Simulation summary

B3 BeS by Boltzmann equation in r2SCAN -> share of the lattice thermal conductivity that is tunnelling between modes in r2SCAN at 300 K 0.50 %, ratio of the best direction's lattice thermal conductivity to the worst's at 300 K by the Boltzmann equation in r2SCAN 1.00, lattice thermal conductivity in its worst direction at 300 K by the Boltzmann equation in r2SCAN 149.82 W/(m K), mean width of the phonons, as a share of their frequency, in r2SCAN at 300 K 0.3 %, mean lattice thermal conductivity at 300 K by the Boltzmann equation in r2SCAN 149.82 W/(m K)